Computed values

formula; space group; method; remark; result
kesterite-type Cu2SiTe4Zn; -; r²SCAN; -; total magnetic moment 0.00 μB/formula unit
AlThTaO6; Cm; r²SCAN; -; net magnetic moment 0.00 μB/formula unit
ZrNbWN5; Cmc21; r²SCAN; -; total spin moment 0.00 μB/formula unit
Li4TeO5; P-1; HSE06; -; total magnetization per formula unit 0.00 μ_B
CaMg14MnO16; Pmmm; r²SCAN+U; -; magnetic moment 0.00 μB per formula unit
Y8As3I8; P2/m; r²SCAN+rVV10; the magnetic order is undecided; total magnetic moment 0.00 μB per formula unit
CdMgS2; P-4m2; r²SCAN+rVV10; -; total magnetization per formula unit 0.00 μ_B
Fe2La; Fd-3m; PBEsol; -; magnetic moment per formula unit 3.32 μB
MnPd9W2; P4/mmm; HSE06; another spin order may be lower; net moment 7.34 μB/formula unit
AsO5W; C2/c; r²SCAN+U; -; net magnetic moment 0.00 μB/formula unit
B4NbTi2; Imm2; r²SCAN; -; magnetic moment 0.00 μB per formula unit
In2N2Zr3; P63/mmc; r²SCAN; -; net moment 0.00 μB/formula unit
CuPd3RhSc5; P4/nmm; r²SCAN; the magnetic order is undecided; total spin moment 0.00 μB/formula unit
Ga2Mn3O8; C2/m; r²SCAN+U; -; total magnetic moment 0.00 μB/formula unit
In4P3Sb; P-43m; r²SCAN+rVV10; -; total magnetic moment 0.00 μB/formula unit
O8Sb3V2; C2/c; PBE+U; another spin order may be lower; total magnetic moment 3.00 μB/formula unit